LaPtGe3 (I4mm) / DFT-LDA / unit cell volume: 194.2 Å³ / number of formula units Z: 2
γ-copper(I) bromide (F-43m) / DFT (PBEsol) / unit cell volume: 174.4 Å³ / number of atoms in the cell: 8
TaHfLuN4 (P2_1/c) / r2SCAN meta-GGA / volume of the unit cell (28 atoms): 334.6 Å³ / volume per atom: 11.95 Å³
Au2Pt7La3 (R-3m) / r2SCAN meta-GGA / conventional cell volume (hexagonal axes): 711.7 Å³ / number of atoms in the cell: 36 / volume per atom: 19.77 Å³